DFT results

K₂Ce(NO₃)₆ in P2₁/c | r2SCAN | G 9.2 GPa | Young's modulus E 23.9 GPa | Poisson ratio 0.31 | density ρ 2.78 g/cm³ | incompressibility K 20.4 GPa | AU 0.84
La4Ni3Al16 in P4/mmm | r2SCAN | color coordinate L* 81 | CIE 1976 a* coordinate 0.00 | CIE b* -3 | C* value in CIELAB color space 3
FeCo₂Ni₂ (110) in I4mm, 5.2 Å film | r2SCAN | E_vac − EF 4.57 eV
CaIr₂GaP in P4/nmm | r2SCAN | density of states at the Fermi level 0.39 per eV per atom
Hf4TeSe3 in C2, +0.8% biaxial strain in the (010) plane | SCAN+rVV10 | E(ε) − E(0) 1.895 meV per atom | direction-averaged in-plane stress σip (positive for tension) 1.866 GPa
Cr(SO4)2Br in C2/m | r2SCAN+U+rVV10 | S quadrupolar coupling constant CQ (absolute value) 5.47 MHz | frequency of the uppermost S NQR line 2.75 MHz | electric field gradient Vzz at Br -71.8 ×10²¹ V/m² | ηQ(Br) 0.77 | Br quadrupolar coupling constant CQ (absolute value) 536 MHz | frequency of the uppermost Br NQR line 293 MHz
CoCuAl3 in P3m1 | phonons alone in PBEsol, at 300 K | 300 K mean free path of conduction electrons 25.3 nm
MgAl₂Te₄ (2L) | r2SCAN+rVV10 (remark: this method failed a lab check: work of separation) | interlayer separation energy 0.227 J/m²